{"formula": "LaIr4Si2", "sg": "P42/mnm", "xc": "r²SCAN", "La 5d orbital occupancy per atom": 2.3, "occupied La 5d band centre relative to E_F [eV]": -3.46, "La 4f orbital occupancy per atom": 0.2, "occupied La 4f band centre relative to E_F [eV]": -2.17, "Ir 5d orbital occupancy per atom": 8.0, "occupied Ir 5d band centre relative to E_F [eV]": -3.46}
{"formula": "C4H12CuN10O2", "sg": "P21/c", "xc": "r²SCAN+rVV10", "N 2p orbital occupancy per atom": 3.5, "VBM-referenced center of mass of the occupied N 2p partial DOS [eV]": -5.22, "H 1s orbital occupancy per atom": 0.5, "VBM-referenced center of mass of the occupied H 1s partial DOS [eV]": -6.90}
{"formula": "Ba2InBi2", "sg": "P4/mbm", "xc": "r²SCAN+rVV10", "Bi 6s orbital occupancy per atom": 1.8, "occupied Bi 6s band centre relative to E_F [eV]": -10.91, "Bi 6p orbital occupancy per atom": 4.1, "occupied Bi 6p band centre relative to E_F [eV]": -2.40}
{"formula": "Dy3BeCrS7", "sg": "P63", "xc": "r²SCAN", "Dy 5d orbital occupancy per atom": 1.8, "Cr 3d orbital occupancy per atom": 4.8, "VBM-referenced center of mass of the occupied Cr 3d partial DOS [eV]": -2.44, "S 3p orbital occupancy per atom": 4.7, "VBM-referenced center of mass of the occupied S 3p partial DOS [eV]": -2.42}
{"formula": "Ag6Zn2Al", "sg": "C2/c", "xc": "r²SCAN", "Ag 4d orbital occupancy per atom": 9.8, "occupied Ag 4d band centre relative to E_F [eV]": -5.32, "Zn 3d orbital occupancy per atom": 10, "occupied Zn 3d band centre relative to E_F [eV]": -7.79, "Al 3p orbital occupancy per atom": 2.7, "occupied Al 3p band centre relative to E_F [eV]": -3.63}
{"formula": "Rb3Tl2S4", "sg": "C2/c", "xc": "r²SCAN+rVV10", "Rb 4p orbital occupancy per atom": 6.0, "occupied Rb 4p band centre relative to E_F [eV]": -11.75, "Tl 6s orbital occupancy per atom": 1.3, "occupied Tl 6s band centre relative to E_F [eV]": -6.72, "Tl 6p orbital occupancy per atom": 1.4, "S 3p orbital occupancy per atom": 4.9}
{"formula": "HoRuSi", "sg": "Pnma", "xc": "r²SCAN", "Ho 5d orbital occupancy per atom": 2.2, "occupied Ho 5d band centre relative to E_F [eV]": -2.47, "Ru 4d orbital occupancy per atom": 7.5, "occupied Ru 4d band centre relative to E_F [eV]": -2.28, "Si 3p orbital occupancy per atom": 2.8, "occupied Si 3p band centre relative to E_F [eV]": -3.23}
{"formula": "GaHfF5", "sg": "C2/c", "xc": "r²SCAN", "F 2p orbital occupancy per atom": 5.5, "VBM-referenced center of mass of the occupied F 2p partial DOS [eV]": -4.50}